First-principles data

We ran optB86b-vdW on LaZnSi in P63/mmc and found that its volume of the unit cell (6 atoms) is 133.1 Å³ and its volume per atom is 22.19 Å³. We ran r²SCAN+rVV10 on hexagonal AsCsZn in P6₃/mmc and found that its volume of the unit cell is 180.4 Å³ and its number of atoms in the cell is 6. When ilmenite-type zinc metastannate is calculated with GGA-PBEsol, the volume of the unit cell (hexagonal axes) is 342.2 Å³ and the number of atoms in the cell is 30. When Sr2Cu2CoO2S2 in I4/mmm is calculated with MACE-MPA-0 (machine-learned potential) (remark: doubtful: it relaxed to a cell whose proportions differ from the given one's by over 8%), the volume of the unit cell is 288.5 Å³ and the number of formula units Z is 2. When MgH2 in P-3m1 is calculated with r²SCAN, the volume of the unit cell is 36.09 Å³ and the number of atoms in the cell is 3. When orthorhombic nickel tellurite in Pnma is calculated with r²SCAN, the volume of the unit cell is 232.0 Å³ and the number of atoms in the cell is 20. We ran GFN1-xTB (tight binding) on GaAlAs2 in P3m1 and found that its volume of the unit cell is 273.7 Å³ and its number of formula units Z is 3. When monoclinic B₂F₁₀H₂Mg in P2₁/c is calculated with r²SCAN+rVV10, the volume of the unit cell is 319.5 Å³ and the number of atoms in the cell is 30. When Cs2Pt in P-3m1 is calculated with HSE06+D3, the volume of the unit cell (3 atoms) is 120.7 Å³. When KAg3ZnC6N6 in P312 is calculated with HSE, the volume of the unit cell is 343.5 Å³, the number of atoms in the cell is 17 and the volume per atom is 20.20 Å³. When anatase (titanium dioxide) is calculated with PET-OMat-S+D3(BJ) (machine-learned potential), the volume of the unit cell is 137.9 Å³ and the number of atoms in the cell is 12. We ran GGA-PBEsol on rhombohedral Al₂BaO₆Sn in R32 and found that its volume of the unit cell (hexagonal axes) is 332.1 Å³ and its number of formula units Z is 3. When CdZnS2 in R3m is calculated with PET-OMat-S (machine-learned potential), the volume of the unit cell (hexagonal axes) is 554.2 Å³ and the number of atoms in the cell is 24. We ran GGA-PBEsol on hexagonal MgRh₅ in P6̄2m and found that its volume of the unit cell is 83.28 Å³, its number of atoms in the cell is 6 and its volume per atom is 13.88 Å³. When trigonal As₄B₃In₃Sb₂ in P3m1 is calculated with GGA-PBEsol, the volume of the unit cell (12 atoms) is 263.4 Å³. We ran r²SCAN on monoclinic Co₆FePt in C2/m and found that its volume of the unit cell (Z = 2) is 186.1 Å³. We ran r²SCAN+rVV10 on trigonal H₂O₆P₂Pu in P3̄m1 and found that its volume of the unit cell (11 atoms) is 147.3 Å³ and its volume per atom is 13.39 Å³. We ran SevenNet-l3i5 (machine-learned potential) on tetragonal NiRhSi₂ in P4mm (remark: doubtful: it relaxed to a cell whose proportions differ from the given one's by over 8%) and found that its volume of the unit cell is 50.48 Å³ and its number of formula units Z is 1. We ran r²SCAN on orthorhombic As₂SSeZr₂ in Imm2 and found that its volume of the unit cell is 240.2 Å³ and its number of atoms in the cell is 12. We ran r²SCAN+rVV10 on cubic Br₆Rb₃Sc in Fm3̄m and found that its volume of the unit cell is 1540 Å³ and its number of formula units Z is 4. When α-lithium iridate is calculated with r²SCAN, the volume of the unit cell (24 atoms) is 215.8 Å³. When orthorhombic GdTe₆U in Amm2 is calculated with r²SCAN+rVV10, the volume of the unit cell (Z = 2) is 488.0 Å³. When tetragonal CaLuZn in I4mm is calculated with r²SCAN+SOC, the volume of the unit cell is 159.7 Å³ and the number of formula units Z is 2. When tetragonal Fe₉NiPd₂ in P4/mmm is calculated with MACE-MPA-0 (machine-learned potential), the volume of the unit cell is 151.2 Å³, the number of atoms in the cell is 12 and the volume per atom is 12.60 Å³.